Calculated properties

At the r2SCAN level, lanthanum orthotellurate (La₂TeO₆) [P2₁2₁2₁] shows an electron effective mass along the a axis of 0.68 m₀, a m_e* along c of 0.75 m₀ and an electron effective mass along [010] of 0.85 m₀.

At the r²SCAN+rVV10 level, HgCd2SeS2 [Cmc21] shows a m_e* along c of 0.10 m₀, an electron effective mass along the a axis of 0.10 m₀ and an electron effective mass along [010] of 0.11 m₀.

At the r²SCAN+rVV10 level, Ge₄Se₉ [Pca2₁] shows an electron effective mass along the a axis of 0.46 m₀, a m_e* along c of 1.4 m₀ and an electron effective mass along [010] of 1.8 m₀.

According to r²SCAN+rVV10, C₈H₉NOS [P-1] has an electron mass 16° off the c-axis of 2.9 m₀, an electron mass in a direction 24° away from the perpendicular to the b–c plane of 14 m₀ and an electron effective mass m_e* at 16° to [11−1] of 19 m₀.

At the r²SCAN+rVV10 level, C9H14N2O6 [P21] shows an electron effective mass along the a axis of 3.1 m₀ and an electron effective mass along [010] of 44 m₀.

According to r²SCAN+rVV10, C₇H₁₀N₂O₆ [C2/c] has a m_e* (19° from c*) of 3.2 m₀, an electron effective mass in a direction tilted 19 degrees from the a axis of 10 m₀ and an electron effective mass along [010] of 12 m₀.

According to r2SCAN, CsLu(BH₄)₄ [I4₁/a] has an electron eff. mass (ab plane) of 2.5 m₀ and a m_e* along c of 1.2 m₀.

At the r²SCAN+rVV10 level, RbTlPuSe₃ [P2₁/m] shows an effective mass of electrons in the [101] direction of 5.3 m₀ and an electron effective mass along [010] of 8.4 m₀.

At the r²SCAN+U+rVV10 level, WOCl3 [P42/mnm] shows a m_e* along c of 0.50 m₀.

According to r2SCAN, Li₂Cu₂ZrS₄ [C2/m] has an electron effective mass along [010] of 0.28 m₀, a m_e* along c of 0.45 m₀ and an electron effective mass perpendicular to the bc plane of 3.5 m₀.

At the r2SCAN level, Cs2SrP2O7 [C2/c] shows a m_e* (12° from c*) of 0.41 m₀, an electron effective mass in a direction tilted 12 degrees from the a axis of 0.50 m₀ and an electron effective mass along [010] of 0.52 m₀.

At the r2SCAN level, silver zinc phosphate (AgZnPO₄) [P2₁] shows an electron mass in a direction 2° away from the perpendicular to the b–c plane of 0.43 m₀, an electron mass 2° off the c-axis of 0.45 m₀ and an electron effective mass along [010] of 0.46 m₀.

At the r²SCAN+U level, Cd₂FeGeO₄ [P1] shows an electron effective mass in a direction tilted 6 degrees from the a axis of 0.48 m₀, an electron effective mass m_e* at 3° to [01−1] of 0.95 m₀ and an electron effective mass m_e* at 6° to [1−1−1] of 2.1 m₀.

At the r²SCAN+rVV10 level, CsPbAsCl₆ [P312] shows an electron eff. mass (ab plane) of 0.95 m₀ and a m_e* along c of 1.8 m₀.

At the r²SCAN+rVV10 level, KAgSn₂Br₆ [P1] shows an electron effective mass m_e* at 5° to [11−1] of 0.37 m₀, an electron effective mass m_e* at 10° to [101] of 1.2 m₀ and an electron effective mass m_e* at 18° to [1−1−1] of 2.9 m₀.

At the r²SCAN+rVV10 level, C₇H₇N₃O₆ [P-1] shows an electron effective mass m_e* at 5° to [101] of 4.4 m₀, an electron effective mass m_e* at 26° to [10−1] of 4.9 m₀ and an electron effective mass m* along a direction tilted 8° from the reciprocal axis b* of 30 m₀.